DFT results

the Pb₂ZrTiO₆(100) [perovskite (110)]/ZnAl₂O₄(110) interface, coincidence cell 2 was studied in r2SCAN+rVV10 with HSE06 band edges, where its VBO (Pb₂ZrTiO₆ relative to ZnAl₂O₄) equals 0.554 eV.
Within r2SCAN+rVV10 with HSE06 band edges, the XeF₂(110)/YAlO₃(001) interface is found to have a VBO (XeF₂ relative to YAlO₃) of -0.81 eV and a CBO (XeF₂ relative to YAlO₃) of -4.28 eV.
Within r2SCAN+rVV10 with HSE06 band edges, the GeAsSe(001)/Tm₂O₃(110) interface (remark: 4f levels left out) is found to have a VBO (GeAsSe relative to Tm₂O₃) of 0.379 eV and a CBO (GeAsSe relative to Tm₂O₃) of -2.99 eV.
the MgO(100)/AlN(101̄0) interface was studied in DFT-HSE06 (remark: this method missed its lab check), where its VBO (MgO relative to AlN) equals -1.10 eV and its CBO (MgO relative to AlN) equals -0.05 eV. In experiments on the interface of AlN with MgO, the valence band offset is 0.2 eV (AlN's edge is the higher, film, XPS) and the conduction band offset is 1.5 eV (MgO's edge is the higher, film, XPS).
the orthorhombic BaTiO₃(100)/CaTe(100) interface was studied in r2SCAN+rVV10 with HSE06 band edges, where its VBO (BaTiO₃ relative to CaTe) equals -3.21 eV and its CBO (BaTiO₃ relative to CaTe) equals -1.72 eV.
the Ag₂SiO₃(001)/AgYTe₂(100) interface was studied in r2SCAN+rVV10 with HSE06 band edges, where its VBO (Ag₂SiO₃ relative to AgYTe₂) equals -0.25 eV and its CBO (Ag₂SiO₃ relative to AgYTe₂) equals 0.33 eV.
Within r2SCAN+rVV10 with HSE06 band edges, Fm-3m CsH(100) on P-3m1 HfS2(0001) is found to have a VBO (CsH relative to HfS₂) of 1.32 eV and a CBO (CsH relative to HfS₂) of 2.69 eV.
Within r2SCAN+rVV10 with HSE06 band edges, the SiS₂(110)/AgAlTe₂(101) interface is found to have a VBO (SiS₂ relative to AgAlTe₂) of -1.92 eV and a CBO (SiS₂ relative to AgAlTe₂) of -0.00719 eV.
the GaAs(111)A/GaP(111)B interface, coincidence cell 3 was studied in r2SCAN+rVV10 (remark: not checked against measurements), where its VBO (GaAs relative to GaP) equals 0.46 eV and its CBO (GaAs relative to GaP) equals -0.40 eV.
Pm-3m ScF3(110) on P41212 SiO2(100) was studied in r2SCAN+rVV10 with HSE06 band edges, where its VBO (ScF₃ relative to SiO₂) equals -1.72 eV and its CBO (ScF₃ relative to SiO₂) equals -0.484 eV.
Within r2SCAN+rVV10 with HSE06 band edges, the AlAs(110)/AgAlO₂(101̄0) interface is found to have a VBO (AlAs relative to AgAlO₂) of 1.58 eV and a CBO (AlAs relative to AgAlO₂) of 0.682 eV.
the KF(100)/SrWO₄(001) interface was studied in r2SCAN+rVV10 with HSE06 band edges, where its VBO (KF relative to SrWO₄) equals -1.02 eV and its CBO (KF relative to SrWO₄) equals 1.43 eV.
the Ca₂SiO₄(100)/ZnO(101̄0) interface was studied in r2SCAN+rVV10 with HSE06 band edges, where its VBO (Ca₂SiO₄ relative to ZnO) equals -0.445 eV and its CBO (Ca₂SiO₄ relative to ZnO) equals 2.96 eV.
Within r2SCAN+rVV10 with HSE06 band edges, the PtS(101)/Si₂CN₄(100) interface is found to have a VBO (PtS relative to Si₂CN₄) of 1.24 eV and a CBO (PtS relative to Si₂CN₄) of -2.96 eV.
Within r2SCAN+rVV10 with HSE06 band edges, R-3m GeSb2Te4(0001) on P63/mmc BN(0001) is found to have a VBO (GeSb₂Te₄ relative to BN) of 2.12 eV.
Within r2SCAN+rVV10 with HSE06 band edges, the hexagonal Si₃N₄(112̄0)/Ba₂ZnN₂(110) interface is found to have a VBO (Si₃N₄ relative to Ba₂ZnN₂) of -4.38 eV and a CBO (Si₃N₄ relative to Ba₂ZnN₂) of 0.222 eV.
R-3 ZnSnF6(01-12) on Pm-3m TlBr(110) was studied in r2SCAN+rVV10 with HSE06 band edges, where its VBO (ZnSnF₆ relative to TlBr) equals -5.11 eV and its CBO (ZnSnF₆ relative to TlBr) equals -0.64 eV.
Within r2SCAN+rVV10 with HSE06 band edges, the CdAs₂(110)/SnTe(100) interface, coincidence cell 2 is found to have a VBO (CdAs₂ relative to SnTe) of -0.748 eV and a CBO (CdAs₂ relative to SnTe) of -0.0930 eV.
Within r2SCAN+rVV10 with HSE06 band edges, the Gd₂Ti₂O₇(100)/c-BN(100) interface (remark: 4f levels left out) is found to have a VBO (Gd₂Ti₂O₇ relative to BN) of -2.77 eV and a CBO (Gd₂Ti₂O₇ relative to BN) of -4.07 eV.
Pn-3m SiC2N4(100) on P21/c Ag2SiS3(001) was studied in r2SCAN+rVV10 with HSE06 band edges, where its VBO (SiC₂N₄ relative to Ag₂SiS₃) equals -1.35 eV and its CBO (SiC₂N₄ relative to Ag₂SiS₃) equals 1.70 eV.
the YSF(101̄0)/KMgF₃(110) interface was studied in r2SCAN+rVV10 with HSE06 band edges, where its VBO (YSF relative to KMgF₃) equals 4.79 eV and its CBO (YSF relative to KMgF₃) equals -1.48 eV.
Within r2SCAN+rVV10 with HSE06 band edges, Fm-3m K2Se(110) on Pnna BiTaO4(010) is found to have a VBO (K₂Se relative to BiTaO₄) of 1.94 eV and a CBO (K₂Se relative to BiTaO₄) of 0.69 eV.
Within r2SCAN+rVV10 with HSE06 band edges, the MgO(100)/In₂Si₂O₇(010) interface is found to have a VBO (MgO relative to In₂Si₂O₇) of 0.87 eV and a CBO (MgO relative to In₂Si₂O₇) of 2.78 eV.
Within r2SCAN+rVV10 with HSE06 band edges, P-4m2 AlInAs2(100) [zincblende (110)] on I-42m Cu2CdGeTe4(001) is found to have a VBO (AlInAs₂ relative to Cu₂CdGeTe₄) of -0.66 eV and a CBO (AlInAs₂ relative to Cu₂CdGeTe₄) of 0.21 eV.
the Cu₂HgSiS₄(010)/Cs₂ZrCl₆(111) interface was studied in r2SCAN+rVV10 with HSE06 band edges, where its VBO (Cu₂HgSiS₄ relative to Cs₂ZrCl₆) equals 2.02 eV and its CBO (Cu₂HgSiS₄ relative to Cs₂ZrCl₆) equals -1.27 eV.
Within r2SCAN+rVV10 with HSE06 band edges, the KAuO₂(010)/monoclinic Al₂O₃(100) interface is found to have a VBO (KAuO₂ relative to Al₂O₃) of 3.95 eV and a CBO (KAuO₂ relative to Al₂O₃) of 0.213 eV.
Pnma CaZrO3(001) on Fd-3m CoCr2O4(110) was studied in r2SCAN+rVV10 with HSE06 band edges, where its VBO (CaZrO₃ relative to CoCr₂O₄) equals -1.72 eV and its CBO (CaZrO₃ relative to CoCr₂O₄) equals 0.06 eV.
the LiF(100)/rhombohedral CuAlO₂(112̄0) interface, coincidence cell 2 was studied in r2SCAN+rVV10 with HSE06 band edges, where its VBO (LiF relative to CuAlO₂) equals -4.72 eV and its CBO (LiF relative to CuAlO₂) equals 3.63 eV.
the Bi₂Se₃(0001)/NaInS₂(101̄1) interface was studied in r2SCAN+rVV10 with HSE06 band edges, where its VBO (Bi₂Se₃ relative to NaInS₂) equals 0.319 eV and its CBO (Bi₂Se₃ relative to NaInS₂) equals -2.26 eV.
the BaO₂(001)/cubic CdSe(100) interface was studied in r2SCAN+rVV10 with HSE06 band edges, where its VBO (BaO₂ relative to CdSe) equals -0.73 eV and its CBO (BaO₂ relative to CdSe) equals 1.74 eV.
the MgF₂(101)/SnO₂(100) interface, coincidence cell 3 was studied in r2SCAN+rVV10 with HSE06 band edges, where its VBO (MgF₂ relative to SnO₂) equals -2.43 eV and its CBO (MgF₂ relative to SnO₂) equals 4.34 eV.
Within r2SCAN+rVV10 with HSE06 band edges, R-3m BaTiF6(11-20) on R-3c Ga2O3(0001) is found to have a VBO (BaTiF₆ relative to Ga₂O₃) of -3.45 eV and a CBO (BaTiF₆ relative to Ga₂O₃) of -1.44 eV.